DFT results

r2SCAN run on MgSe2 (No. 58) finished: elastic stiffness constant C44 = 17.5 GPa, elastic stiffness constant C55 = 19.0 GPa, elastic stiffness constant C66 = 43.1 GPa
r2SCAN run on NaBaPdH3 (No. 194) finished: elastic stiffness constant C11 = 75.6 GPa, elastic stiffness constant C12 = 25.2 GPa, elastic stiffness constant C13 = 15.5 GPa, elastic stiffness constant C33 = 81.8 GPa, elastic stiffness constant C44 = 4.2 GPa